Simulation summary

When Cs3SrPb2F9 [#164] is calculated with DFT (r2SCAN), the electron effective mass for density of states calculations is 4.4 m_0, the Nc at 300 K is 2.4e+20 cm^-3, the gap to the next-higher conduction band is 0.00 eV, the hole effective mass is 0.99 m_0, the hole density-of-states effective mass is 0.93 m_0 and the VB effective density of states at 300 K is 2.2e+19 cm^-3.
When a native Y interstitial in YScO3 [#62] is calculated with r2SCAN with HSE06 band edges, the ε(+3/+2) − Ev is 4.20 eV, the Ec − ε(+3/+2) is 2.13 eV, the ε(+2/+1) − Ev is 4.56 eV and the Ec − ε(+2/+1) is 1.77 eV.
When ordered Mg0.125Zn0.875Se [#216] is calculated with DFT (r2SCAN), the slope of Eg(T) at 300 K from lattice expansion alone is -0.08 meV/K, the zero-point lattice expansion (ZPLE) contribution to the band gap ZPR is -18 meV and the ΔEg(300 K) from thermal expansion (incl. zero-point) is -31 meV.
When VWGe4 [#12] is calculated with PBEsol+DMFT, the largest long-lived d-shell local moment in the paramagnetic state is 0.261 Bohr magnetons, the largest equal-time local magnetic moment of any d shell is 1.874 Bohr magnetons and the quasiparticle mass renormalization is 1.181.
We ran r2SCAN with HSE06 band edges on Si on Al's site in CuAlS2 [P-4m2] (in the growth that favours it most) and found that its defect formation energy at the valence band maximum (q = +1) is -0.31 eV, its defect formation energy at the valence band maximum (q = -1) is 3.89 eV and its defect formation energy at the valence band maximum (q = -2) is 7.05 eV.
When Pd4Au3Al [#139] is calculated with hybrid DFT (HSE06), the formation enthalpy is -0.5 eV per atom.
We ran r2SCAN+rVV10 on Y2GaTe [#63] and found that its bulk modulus under hydrostatic loading is 68.8 GPa.
We ran DFT (r2SCAN) on the 189Os Mössbauer spectrum of Ca2InOsO6 [P21/c] and found that its δ(Os) relative to the ¹⁸⁹Ir source is -0.03 mm/s.